{"formula": "Sb in contact with SiGe (001)", "xc": "r2SCAN with HSE06 band edges", "remark": "this method failed a lab check: a barrier's change between two nitrides or other such compounds on Si or Ge", "barrier height ΦBn [eV]": 0.538, "barrier height ΦBp [eV]": 0.497}
{"formula": "tetragonal CuCr₂O₄", "sg": "I4₁/amd", "xc": "r2SCAN+U", "rms atomic displacement of copper per Cartesian direction at 0 K [Å]": 0.048, "rms atomic displacement of chromium per Cartesian direction at 0 K [Å]": 0.036, "rms atomic displacement of oxygen per Cartesian direction at 0 K [Å]": 0.050}
{"formula": "MgNiP", "sg": "P63/mmc", "xc": "DFT (r2SCAN)", "mean atomic volume [Å3/atom]": 14.7}
{"formula": "InGeTe₃", "sg": "P-31m", "case": "calculated at 300 K", "xc": "r2SCAN+rVV10", "phonon frequency at 50% of cumulative κ_lat (grain size 100 nm) [cm^-1]": 34, "phonon frequency at 90% of cumulative κ_lat (grain size 100 nm) [cm^-1]": 62}
{"formula": "intermetallic Ti₂CoAl₂", "sg": "R3m", "xc": "DFT (PBEsol)", "unit-cell parameter a [Å]": 2.833, "c-axis length [Å]": 32.05, "theoretical density [g/cm3]": 4.664, "average distance from each atom to its closest neighbor [Å]": 2.613}
{"formula": "strontium calcium selenide Sr₂CaSe₃", "sg": "Immm", "xc": "r2SCAN and r2SCAN+rVV10", "static dielectric constant κ": 10.8}
{"formula": "MoPt", "sg": "Pmma", "case": "at 300 K", "xc": "DFT (r2SCAN)", "median heat-carrier speed in the most thermally conductive direction [km/s]": 1.8, "median lifetime of the phonons responsible for heat conduction along the easiest heat-flow direction [ps]": 13}
{"formula": "SrAu2Al2", "sg": "P4/nmm", "xc": "DFT (r2SCAN)", "ω_max [cm^-1]": 282, "first moment of the normalized phonon density of states [cm^-1]": 147, "Debye temperature from the mean lattice vibrational frequency [K]": 281, "maximum phonon gap [cm^-1]": 95, "zero-point vibrational energy (ZPVE) [meV atom⁻¹]": 27.3, "heat capacity per unit mass at constant volume and 298 K [J g⁻¹ K⁻¹]": 0.221}
{"formula": "uranium plutonium nitride U₂PuN₃", "sg": "Immm", "xc": "DFT (r2SCAN)", "Bader volume averaged over U sites [Å3]": 17.8, "Bader volume averaged over Pu sites [Å3]": 18.0, "Bader volume averaged over N sites [Å3]": 11.9}
{"formula": "Sc₅Si₂As", "sg": "I4/mcm", "xc": "DFT (r2SCAN)", "bulk resistivity times mean free path along the axis where the product is largest [×10⁻¹⁶ Ω m²]": 36.9, "charge-current spin polarization Pj [%]": 4}
{"formula": "EuPdIn2", "sg": "Cmcm", "case": "(001) surface, ending in In over EuPd", "xc": "DFT (r2SCAN)", "E_surf [J m⁻²]": 1.08}
{"formula": "Sc2TaN3", "sg": "Pnma", "xc": "DFT (r2SCAN)", "theoretical density [g/cm3]": 7.95, "formation energy ΔEcp relative to the most competing phases [meV atom⁻¹]": 85, "atomization energy per atom [eV/atom]": 6.95, "electronic DOS g(EF) [per eV per atom]": 0.25}
{"formula": "Sr₅GeSb₂", "sg": "Pnma", "xc": "r2SCAN+rVV10", "stiffness coefficient c11 [GPa]": 43.3, "stiffness coefficient c12 [GPa]": 21.7, "stiffness coefficient c13 [GPa]": 10.7, "stiffness coefficient c22 [GPa]": 70.1, "stiffness coefficient c23 [GPa]": 26.1, "stiffness coefficient c33 [GPa]": 54.7}
{"formula": "intermetallic BaAuZn₂Sn", "sg": "I4mm", "xc": "DFT (r2SCAN)", "spectral width of the indefinite-permittivity range [eV]": 0.00, "mean ε2 over 800–2500 nm (interband only, no Drude term)": 18}
{"formula": "copper platinum selenide Cu₂PtSe₄", "sg": "Imma", "xc": "DFT (r2SCAN)", "imaginary dielectric function ε2 (interband only) at 0.5 eV": 30, "imaginary dielectric function ε2 (interband only) at 0.75 eV": 29, "imaginary dielectric function ε2 (interband only) at 1 eV": 17, "imaginary dielectric function ε2 (interband only) at 1.25 eV": 14, "imaginary dielectric function ε2 (interband only) at 1.5 eV": 14, "imaginary dielectric function ε2 (interband only) at 2 eV": 16}
{"formula": "sodium zinc platinum oxide Na₂ZnPtO₄", "sg": "P2/c", "case": "temperature: 600, bands: hse06, doping: 19", "xc": "Boltzmann transport at a constant relaxation time (r2SCAN's bands fitted to HSE06's, with spin-orbit coupling)", "S (ne = 10¹⁹ cm⁻³, T = 600 K, constant τ) [μV/K]": -499, "conductivity mass of electrons (n = 10¹⁹ cm⁻³, T = 600 K) [m_e]": 1.74, "n-type complexity factor Nv*K* at 600 K and n = 10¹⁹ cm⁻³": 1.7, "doping-optimized n-type power factor at 600 K for a 10 fs scattering time [μW/(cm K²)]": 21.7, "(S²σ)_max for electron doping along the highest-PF axis (CRTA, τ = 10 fs, T = 600 K) [μW/(cm K²)]": 37.1, "thermoelectric power factor (PF) anisotropy ratio, best/worst axis, with electron doping optimized for the best axis (T = 600 K)": 4.0}